TaRuAs [F-43m], Ru vacancy, in the growth that favours it most by r2SCAN with HSE06 band edges → formation energy (EF = Eg/2) 2.19 eV
IrLa2PtZn [P4/nmm, no. 129] by r2SCAN → density of states at the Fermi level with spin-orbit coupling 0.43 per eV per atom, cohesion energy calculated with SO coupling 4.95 eV atom⁻¹
PtSi3V12 [Pmmm, no. 47] by r2SCAN → unscreened plasma frequency 2.34 eV, root-mean-square Fermi velocity 1.68 ×10⁵ m/s, electrical resistivity times electron MFP 17.1 ×10⁻¹⁶ Ω m², minimum plasma frequency 2.24 eV, plasma frequency along the direction where it is highest 2.44 eV, ρλ along the most favorable axis 16.8 ×10⁻¹⁶ Ω m²
B2Cr [P63/mmc, no. 194] by r2SCAN → ρ 5.07 g/cm^3, decomposition energy (negative if stable) 173 meV atom⁻¹, cohesion energy 5.47 eV atom⁻¹, DOS at EF 0.16 per eV per atom; vs experiment: B2Cr (P6/mmm): density = 5.2 g/cm³ (ceramic, bulk density)
Al4Co5Fe2Mn [I4/mmm, no. 139] by BLYP (remark: doubtful: it includes the strain energy of another functional's geometry) → formation energy referenced to the P4/mmm phases of FeCo3Al2 and FeMn3Al2 32.54 meV atom⁻¹
Mo4Zr [R-3m, no. 166] by r2SCAN → lowest zone-center optical phonon frequency (negative if imaginary) 189.6 cm⁻¹
rutile HfO2 [P42/mnm], -1% biaxial strain in the (001) plane by r2SCAN (remark: without LO-TO splitting) → top zone-centre optical mode 832 cm⁻¹; vs experiment: unstrained HfO2 (monoclinic, P21/c): highest zone-centre phonon = 774 cm⁻¹ (highest Raman-active mode, Raman spectroscopy)
ordered Sr0.25Ca0.75Pt2 [R3m, no. 160] by r2SCAN → imaginary dielectric function ε2 (interband only) at 0.5 eV 59, imaginary dielectric function ε2 (interband only) at 0.75 eV 29, imaginary dielectric function ε2 (interband only) at 1 eV 24, imaginary dielectric function ε2 (interband only) at 1.25 eV 26, imaginary dielectric function ε2 (interband only) at 1.5 eV 33, imaginary dielectric function ε2 (interband only) at 2 eV 16
Ba2GeO6Zr [Fm-3m, no. 225] by r2SCAN shifted to the HSE06 gap → absorption threshold for vertical transitions at α = 10 μm⁻¹ 6.27 eV, direct optical absorption coefficient α at λ = 589 nm 0.00 per μm, ideal PCE at 0.5 μm absorber thickness (direct transitions only) 0.0 %
rock-salt SrTe [Fm-3m] by the study of doping limits (r2SCAN+rVV10, against HSE06's band edges) → n-type doping limit below the conduction band minimum -1.40 eV, p-type doping limit above the VBM -0.54 eV, min(n-type doping limit below CBM, p-type doping limit above VBM) -1.40 eV
Ag2CdCl6Cs2 [R-3m, no. 166] by r2SCAN+rVV10 → electron effective mass for density of states calculations 0.31 m_0, effective DOS Nc (T = 300 K) 4.3e+18 cm^-3, energy difference between the first and second conduction bands 2.07 eV, effective mass of holes 2.1 m_0, hole DOS mass mdh 7.0 m_0, valence band effective density of states Nv at room temperature 4.7e+20 cm^-3
BaGe2In6 [P4/mmm, no. 123] by r2SCAN → colour parameter L* 89, CIELAB red-green coordinate a* 0.00, CIELAB b* 1, colour coordinate C* (CIELAB) 1
F4GeMn [Pmn21, no. 31] by r2SCAN+U → net magnetic moment μ 0.0 μB per atom
beta-BiI [C2/m, no. 12] by r2SCAN+rVV10 → energy above the ground-state hull 12 meV atom⁻¹, cohesion energy 2.33 eV atom⁻¹, ρ 6.89 g/cm^3, formation energy with SOC -0.292 eV atom⁻¹; vs experiment: formation enthalpy = -13.33 kcal/mol (298 K)
Cs3F8Mo [I-42m, no. 121] by r2SCAN+U → main component Vzz of the EFG tensor at Mo 11.9 ×10²¹ V/m², molybdenum electric field gradient (EFG) asymmetry parameter 0.00, Mo quadrupolar coupling constant CQ (absolute value) 6.32 MHz, highest Mo NQR frequency 1.90 MHz
Br2HIn [I4/mcm, no. 140] by PBEsol → single-crystal elastic constant C33 14.37 GPa, single-crystal elastic constant C44 6.71 GPa, polycrystalline Poisson's ratio ν (Hill average) 0.333, isotropic aggregate VP 2.404 km s⁻¹, vt (polycrystal) 1.202 km s⁻¹, Debye temperature from elastic constants 135.8 K
Ba4Y2Cu6O13 [Pmmm] by r2SCAN → main component Vzz of the EFG tensor at Ba 12.7 ×10²¹ V/m², barium electric field gradient (EFG) asymmetry parameter 0.35, Ba quadrupolar coupling constant CQ (absolute value) 72.6 MHz, highest Ba NQR frequency 37.0 MHz, main component Vzz of the EFG tensor at Y -2.00 ×10²¹ V/m², yttrium electric field gradient (EFG) asymmetry parameter 0.54
Zr2CuAl8 [P4/mmm] by r2SCAN → imaginary dielectric function ε2 (interband only) at 3 eV 21, imaginary dielectric function ε2 (interband only) at 5 eV 11
rhombohedral InBO3(10-14) covered by rhombohedral BaTiF6(01-12) by r2SCAN+rVV10 with HSE06 band edges → valence-band edge of BaTiF6 above that of InBO3 -1.83 eV, conduction-band edge of BaTiF6 above that of InBO3 0.05 eV
Ag4PdSn, (100) film, roughly 9 angstroms thick, using the ordered phase's crystallographic axes, outermost silver atoms replaced by gold by r2SCAN → workfunction 4.9 eV
Bi2ZnS4 [C2/m] by r2SCAN → second-order elastic constant C46 -4.1 GPa
MgCdTe2 [R3m] by PBEsol → calculated minimum direct band gap 1.262 eV
GdNiSn [Pnma] by r2SCAN → absolute local spin moment on Gd including SOC 7.08 μB
Pa2Pb2S7 [Imm2, no. 44] by r2SCAN → average QTAIM atomic volume of Pb 24.0 Å^3, average QTAIM atomic volume of Pa 18.5 Å^3, average QTAIM atomic volume of S 24.3 Å^3